Computed values

Compound	Space group	Theory	Formation energy [eV/atom]
AlB2-type TbB2	-	revPBE+D3	-0.62
TiGa	Pnma	PBEsol	-0.48